Simulation summary

Crystal  Symmetry  Method  Result
LaY$_{3}$Ga$_{4}$  P4/mmm, no. 123  r2SCAN meta-GGA  La-site V$_{zz}$ -1.88 ×10²¹ V/m²; asymmetry parameter of the electric field gradient at La 0.00; modulus of the lanthanum nuclear quadrupole coupling e²Qq/h 9.38 MHz; highest La NQR frequency 2.01 MHz; Ga-site V$_{zz}$ -0.43 ×10²¹ V/m²; asymmetry parameter of the electric field gradient at Ga 0.65
Na$_{2}$Sb$_{4}$O$_{7}$  C2/c, no. 15  r2SCAN meta-GGA  Na-site V$_{zz}$ 1.97 ×10²¹ V/m²; asymmetry parameter of the electric field gradient at Na 0.24; modulus of the sodium nuclear quadrupole coupling e²Qq/h 4.96 MHz; highest Na NQR frequency 2.50 MHz
CsGaHP$_{3}$O$_{10}$  P2/c, no. 13  r2SCAN meta-GGA  Cs-site V$_{zz}$ -10.2 ×10²¹ V/m²; asymmetry parameter of the electric field gradient at Cs 0.55; modulus of the cesium nuclear quadrupole coupling e²Qq/h 0.849 MHz; highest Cs NQR frequency 0.176 MHz; Ga-site V$_{zz}$ 1.93 ×10²¹ V/m²; asymmetry parameter of the electric field gradient at Ga 0.56
Ce$_{2}$CdO$_{2}$Se$_{2}$  P4$_{2}$/nmc, no. 137  r2SCAN meta-GGA  Cd-site V$_{zz}$ -4.12 ×10²¹ V/m²; asymmetry parameter of the electric field gradient at Cd 0.00; O-site V$_{zz}$ 0.43 ×10²¹ V/m²; asymmetry parameter of the electric field gradient at O 0.27; modulus of the oxygen nuclear quadrupole coupling e²Qq/h 0.264 MHz; highest O NQR frequency 0.078 MHz
LiInAlBr$_{5}$  C2/c, no. 15  r²SCAN+rVV10  Li-site V$_{zz}$ -0.21 ×10²¹ V/m²; asymmetry parameter of the electric field gradient at Li 0.08; modulus of the lithium nuclear quadrupole coupling e²Qq/h 0.207 MHz; highest Li NQR frequency 0.104 MHz; In-site V$_{zz}$ -8.58 ×10²¹ V/m²; asymmetry parameter of the electric field gradient at In 0.36
Pd$_{2}$AgTl  P4/mmm, no. 123  r2SCAN meta-GGA  Pd-site V$_{zz}$ -5.50 ×10²¹ V/m²; asymmetry parameter of the electric field gradient at Pd 0.43; modulus of the palladium nuclear quadrupole coupling e²Qq/h 87.8 MHz; highest Pd NQR frequency 25.5 MHz; Ag-site V$_{zz}$ -5.51 ×10²¹ V/m²; asymmetry parameter of the electric field gradient at Ag 0.00
ScNiBN  P4/nmm, no. 129  r2SCAN meta-GGA  Sc-site V$_{zz}$ -3.28 ×10²¹ V/m²; asymmetry parameter of the electric field gradient at Sc 0.00; modulus of the scandium nuclear quadrupole coupling e²Qq/h 17.4 MHz; highest Sc NQR frequency 3.74 MHz; Ni-site V$_{zz}$ 2.03 ×10²¹ V/m²; asymmetry parameter of the electric field gradient at Ni 0.00
Sc$_{2}$MoPt$_{9}$  P4/mmm, no. 123  r2SCAN meta-GGA  Sc-site V$_{zz}$ 0.21 ×10²¹ V/m²; asymmetry parameter of the electric field gradient at Sc 0.00; modulus of the scandium nuclear quadrupole coupling e²Qq/h 1.13 MHz; highest Sc NQR frequency 0.242 MHz
Sc$_{2}$Ir$_{2}$Ga$_{3}$Ge  Cm, no. 8  r2SCAN meta-GGA  Ge-site V$_{zz}$ 5.32 ×10²¹ V/m²; asymmetry parameter of the electric field gradient at Ge 0.60; modulus of the germanium nuclear quadrupole coupling e²Qq/h 25.2 MHz; highest Ge NQR frequency 4.08 MHz
YAg$_{2}$Zn$_{5}$  Immm, no. 71  r2SCAN meta-GGA  Y-site V$_{zz}$ -5.12 ×10²¹ V/m²; asymmetry parameter of the electric field gradient at Y 0.69; Ag-site V$_{zz}$ -6.97 ×10²¹ V/m²; asymmetry parameter of the electric field gradient at Ag 0.54
ZnNiTi(PO$_{4}$)$_{3}$  R3c, no. 161  r²SCAN+U  Zn-site V$_{zz}$ -2.53 ×10²¹ V/m²; asymmetry parameter of the electric field gradient at Zn 0.11; modulus of the zinc nuclear quadrupole coupling e²Qq/h 7.46 MHz; highest Zn NQR frequency 2.23 MHz; Ni-site V$_{zz}$ 1.56 ×10²¹ V/m²; asymmetry parameter of the electric field gradient at Ni 0.95
CaPd2P2  I4/mmm  r2SCAN meta-GGA  Ca-site V$_{zz}$ -0.58 ×10²¹ V/m²; asymmetry parameter of the electric field gradient at Ca 0.00; modulus of the calcium nuclear quadrupole coupling e²Qq/h 0.570 MHz; highest Ca NQR frequency 0.122 MHz; P-site V$_{zz}$ 4.16 ×10²¹ V/m²; asymmetry parameter of the electric field gradient at P 0.00